First-principles data

MnFe$_{3}$BAs$_{2}$ in No. 84 by DFT-r2SCAN → unit cell volume 350.0 Å³, number of atoms in the cell 28
AgZnGaS3 in Cm by DFT-r2SCAN → unit cell volume 250.7 Å³, number of formula units Z 2
CsCdClI$_{2}$ in No. 47 by revTPSS → unit cell volume 190.0 Å³, number of formula units Z 1
KAgHfF$_{6}$ in No. 149 by DFT-PBEsol → unit cell volume 166.8 Å³, number of atoms in the cell 9
BaPb2Ti3O9 in P3m1 by MACE-MPA-0 (machine-learned potential) → unit cell volume (15 atoms) 197.0 Å³
Cu3AsSe4 in Pmn21 by SevenNet-0 (machine-learned potential) → unit cell volume 353.6 Å³, number of formula units Z 2
InMnP in No. 129 by DFT-PBEsol → unit cell volume 92.61 Å³, number of atoms in the cell 6, volume per atom 15.44 Å³
Hf$_{2}$TiGeO$_{8}$ in No. 21 by DFT-r2SCAN → unit cell volume (24 atoms) 298.9 Å³